* filled skutterudite CeFe4P12 [Im-3], 57Fe Mössbauer spectrum: DFT-r2SCAN chemical isomer shift of Fe relative to metallic α-iron -0.01 mm/s, QS(Fe) 0.32 mm/s, EFG tensor eigenvalue Vzz for Fe 1.93 ×10²¹ V/m², Fe-site field-gradient asymmetry parameter 0.00